rock-salt potassium hydride, Ca dopant on a K site, chemical potentials set by the host's decomposition products
functional: r2SCAN with HSE06 band edges
E_form at the VBM (q = +1): -2.69 eV
E_form at the VBM (q = 0): 1.67 eV

Ta9VO25 (I-4), N dopant on an O site, Wyckoff position 8g (0.06, 0.43, 0.49), chemical potential limit giving the lowest defect formation energy
functional: r2SCAN with HSE06 band edges
remark: further charges may be stable
E_form at the VBM (q = +3): -2.34 eV
E_form at the VBM (q = +2): -0.41 eV
E_form at the VBM (q = +1): 1.83 eV
E_form at the VBM (q = 0): 3.45 eV
E_form at the VBM (q = -1): 5.20 eV